First-principles data

- Ca2NbWN5 (space group Cmc21): r²SCAN shifted to the HSE06 gap refractive index at long wavelengths 2.63, electronic permittivity 6.93, refractive index at 589 nm 2.82, birefringence at long wavelengths 0.292, birefringence at 589 nm 0.399, Abbe number 10
- CsMoO(P2O7) (space group P21/c): r²SCAN+U shifted to the HSE06 gap refractive index at long wavelengths 1.75, electronic permittivity 3.05, refractive index at 589 nm 1.78, birefringence at long wavelengths 0.072, birefringence at 589 nm 0.081, Abbe number 29
- scandium chromium vanadium oxide (ScCrV2O6) (space group P1, No. 1): r²SCAN+U shifted to the HSE06 gap refractive index at long wavelengths 2.23, electronic permittivity 4.98, refractive index at 589 nm 2.34, birefringence at long wavelengths 0.087, birefringence at 589 nm 0.112, Abbe number 11
- TlZnSO4Cl (space group P21/c, No. 14): r²SCAN shifted to the HSE06 gap refractive index at long wavelengths 1.76, electronic permittivity 3.10, refractive index at 589 nm 1.79, birefringence at long wavelengths 0.036, birefringence at 589 nm 0.037, Abbe number 40
- scheelite-type AgIO4: r²SCAN shifted to the HSE06 gap refractive index at long wavelengths 2.18, electronic permittivity 4.75, refractive index at 589 nm 2.43, birefringence at long wavelengths 0.043, birefringence at 589 nm 0.076, onset of direct absorption at 1 per μm 2.13 eV
- Be(NH3)2F2 (space group P21/c): r²SCAN+rVV10 shifted to the HSE06 gap refractive index at long wavelengths 1.45, electronic permittivity 2.10, refractive index at 589 nm 1.46, birefringence at long wavelengths 0.018, birefringence at 589 nm 0.018, Abbe number 100
- AlNSeBr3 (space group P21/c, No. 14): r²SCAN+rVV10 shifted to the HSE06 gap refractive index at long wavelengths 2.03, electronic permittivity 4.12, refractive index at 589 nm 2.21, birefringence at long wavelengths 0.336, birefringence at 589 nm 0.563, onset of direct absorption at 1 per μm 2.71 eV
- NaFr2SbBr6 (space group Fm-3m, No. 225): r²SCAN+rVV10 shifted to the HSE06 gap refractive index at long wavelengths 1.99, electronic permittivity 3.98, refractive index at 589 nm 2.09, Abbe number 12, onset of direct absorption at 1 per μm 3.41 eV, theoretical onset above band gap 0.24 eV
- Ni5GeO10B2 (space group Pmc21, No. 26): r²SCAN+U shifted to the HSE06 gap refractive index at long wavelengths 1.98, electronic permittivity 3.93, refractive index at 589 nm 2.04, birefringence at long wavelengths 0.050, birefringence at 589 nm 0.072, onset of direct absorption at 1 per μm 3.08 eV
- sodium calcium technetium oxide (Na3Ca2TcO6) (space group C2/m, No. 12): r²SCAN shifted to the HSE06 gap refractive index at long wavelengths 2.06, electronic permittivity 4.26, birefringence at long wavelengths 0.221, birefringence at 589 nm 0.834, onset of direct absorption at 1 per μm 1.76 eV
- lanthanum zinc gallium selenide (La3ZnGaSe7) (space group P63, No. 173): r²SCAN+rVV10 shifted to the HSE06 gap refractive index at long wavelengths 2.70, electronic permittivity 7.27, refractive index at 589 nm 2.92, birefringence at long wavelengths 0.098, birefringence at 589 nm 0.113, onset of direct absorption at 1 per μm 3.00 eV
- Ba4N2HCl (space group R-3m): r²SCAN+rVV10 shifted to the HSE06 gap refractive index at long wavelengths 2.28, electronic permittivity 5.19, refractive index at 589 nm 2.54, birefringence at long wavelengths 0.009, birefringence at 589 nm 0.021, onset of direct absorption at 1 per μm 2.30 eV
- ZrAgTlSeS2 (space group P21/m, No. 11): r²SCAN shifted to the HSE06 gap refractive index at long wavelengths 2.88, electronic permittivity 8.32, refractive index at 589 nm 3.36, birefringence at long wavelengths 0.308, birefringence at 589 nm 0.536, onset of direct absorption at 1 per μm 1.93 eV
- rubidium strontium iron bromide (RbSrFe2Br8) (space group P1, No. 1): r²SCAN+U+rVV10 shifted to the HSE06 gap refractive index at long wavelengths 1.86, electronic permittivity 3.46, refractive index at 589 nm 1.98, birefringence at long wavelengths 0.055, birefringence at 589 nm 0.081, onset of direct absorption at 1 per μm 1.65 eV
- Ni2Ag2TeO6 (space group C2/m, No. 12): r²SCAN+U shifted to the HSE06 gap refractive index at long wavelengths 2.09, electronic permittivity 4.38, refractive index at 589 nm 2.17, birefringence at long wavelengths 0.027, birefringence at 589 nm 0.032, onset of direct absorption at 1 per μm 2.99 eV
- SnY12Si4S28 (space group P1, No. 1): r²SCAN shifted to the HSE06 gap refractive index at long wavelengths 2.53, electronic permittivity 6.38, refractive index at 589 nm 2.67, birefringence at long wavelengths 0.011, birefringence at 589 nm 0.007, onset of direct absorption at 1 per μm 2.74 eV
- Cs4NaCuO2Se (space group P4/mmm): r²SCAN+rVV10 shifted to the HSE06 gap refractive index at long wavelengths 1.85, electronic permittivity 3.44, refractive index at 589 nm 1.93, birefringence at long wavelengths 0.001, birefringence at 589 nm 0.004, onset of direct absorption at 1 per μm 3.18 eV
- yavapaiite-type SrGeP2O8 (space group C2/m, No. 12): r²SCAN shifted to the HSE06 gap refractive index at long wavelengths 1.65, electronic permittivity 2.74, refractive index at 589 nm 1.67, birefringence at long wavelengths 0.035, birefringence at 589 nm 0.037, Abbe number 76
- Ga2SiO4F2 (space group Pnma, No. 62): r²SCAN shifted to the HSE06 gap refractive index at long wavelengths 1.66, electronic permittivity 2.76, refractive index at 589 nm 1.67, birefringence at long wavelengths 0.029, birefringence at 589 nm 0.030, Abbe number 78
- cesium molybdenum oxide (Cs2Mo3O10) (space group C2/c, No. 15): r²SCAN shifted to the HSE06 gap refractive index at long wavelengths 1.88, electronic permittivity 3.52, refractive index at 589 nm 1.92, birefringence at long wavelengths 0.043, birefringence at 589 nm 0.046, Abbe number 27
- rubidium scandium oxide (Rb5ScO4) (space group Pmmn, No. 59): r²SCAN shifted to the HSE06 gap refractive index at long wavelengths 1.69, electronic permittivity 2.87, refractive index at 589 nm 1.73, birefringence at long wavelengths 0.024, birefringence at 589 nm 0.028, Abbe number 27
- Sr2(OH)2BrCl (space group P3m1): r²SCAN shifted to the HSE06 gap refractive index at long wavelengths 1.67, electronic permittivity 2.80, refractive index at 589 nm 1.69, birefringence at long wavelengths 0.003, birefringence at 589 nm 0.001, Abbe number 46
- RbCaLaCl6 (space group P-31c): r²SCAN+rVV10 shifted to the HSE06 gap refractive index at long wavelengths 1.60, electronic permittivity 2.57, refractive index at 589 nm 1.62, birefringence at long wavelengths 0.020, birefringence at 589 nm 0.021, Abbe number 48
- YSrBaSbO6 (space group P222, No. 16): r²SCAN shifted to the HSE06 gap refractive index at long wavelengths 1.90, electronic permittivity 3.61, refractive index at 589 nm 1.93, birefringence at long wavelengths 0.003, birefringence at 589 nm 0.003, Abbe number 47